Task: estimate the DFT-LDA result for rhombohedral Zr₆CN₃ [No. 146].
Answer: cell volume V (hexagonal axes) 420.9 Å³ and number of atoms in the cell 30